Computed values

We ran BEEF-vdW on monoclinic Al$_4$Ga$_2$N$_3$P$_3$ in Cm, no. 8 and found that its atomic volume is 15.7 Å^3/atom. We ran DFT (PBEsol) on orthorhombic ordered Ag$_2$ZnIn$_{0.5}$Ga$_{0.5}$ in Cmmm, no. 65 (remark: without LO-TO splitting) and found that its highest optical phonon frequency at Γ is 178 cm-1. When triclinic AgPd(IO$_3$)$_3$ in P-1, no. 2 is calculated with r2SCAN meta-GGA, the average Bader volume per Ag atom is 19.9 Å³, the average Bader volume per Pd atom is 16.0 Å³, the average Bader volume per I atom is 17.2 Å³ and the average Bader volume per O atom is 14.7 Å³. When a cubic manganese mononitride(331) slab in F-43m, no. 216 is calculated with r2SCAN meta-GGA, the E$_{surf}$ is 1.32 J/m^2. When tetragonal lanthanum nickel palladium antimonide LaNiPdSb$_2$ in P4/nmm, no. 129 is calculated with r2SCAN meta-GGA, the density is 8.49 g/cc. We ran r2SCAN+SOC on electrons in tetragonal copper gold indium selenide CuAuIn$_2$Se$_4$ in I-42m, no. 121 (remark: The undoped crystal's own electrons and holes change the coefficient by 10 μV/K or more up to 10¹⁸ per cm³ at 300 K, up to 10¹⁹ at 600 K and up to 10¹⁹ at 900 K, and the second set's often at heavier doping and lower temperature too. Those values hang on the gap, and on giving electrons and holes the same relaxation time. r2SCAN usually makes a gap too narrow. HSE06 gives these bands a gap of 0.22 eV) and found that its absolute Seebeck coefficient S(T = 900 K) at doping level N = 1e+18 cm⁻³ is -28 uV/K, its absolute Seebeck coefficient S(T = 900 K) at doping level N = 1e+19 cm⁻³ is -46 uV/K and its absolute Seebeck coefficient S(T = 900 K) at doping level N = 1e+20 cm⁻³ is -90 uV/K. When orthorhombic platinum vanadium selenide Pt$_3$V$_2$Se$_8$ in Pbam, no. 55 is calculated with r2SCAN meta-GGA, the shear modulus of elasticity is 18.0 GPa, the E is 46.0 GPa, the Poisson coefficient is 0.28, the density is 7.66 g/cc, the bulk modulus under hydrostatic loading is 31.8 GPa and the universal anisotropy index A^U is 3.9. We ran r2SCAN+rVV10 on triclinic NaLaP$_2$Se$_6$ in P-1, no. 2 and found that its energy above the convex hull is 0.0 meV atom⁻¹, its cohesive energy of the solid is 3.82 eV per atom and its density is 4.40 g/cc.